Computed values

compound; symmetry; theory; unit-cell volume [Å³]; number of atoms in the cell; volume per atom [Å³]
Rb2HgSnTe4; #121; HSE06+D3; 538.1; 16; 33.63